{"compound": "orthorhombic Zn4NiPtLa2", "space_group": "Amm2", "method": "SevenNet-l3i5 (machine-learned potential)", "conventional cell volume (Z = 2) [Å³]": 319.2, "volume per atom [Å³]": 19.95}
{"compound": "triclinic GaSiO6P", "space_group": "P1", "method": "r2SCAN", "conventional cell volume [Å³]": 115.5, "number of formula units Z": 1, "volume per atom [Å³]": 12.83}